compound	Sommerfeld coefficient (experimental) [mJ/(mol K²)]
Nb0.925Ru0.075	4.9
V2Ga5	16.73
YbBiPt	8001
CeSn3 (cubic, low-temperature value, zero field)	75.2
UPt3 (normal state, sample with Tc 0.40 K)	424
Mo0.5Tc0.5	4.6
ZrC (Fm-3m, B1 (NaCl type))	0.75
V3Si (Pm-3n, A15, unirradiated, derived from upper critical field slope)	56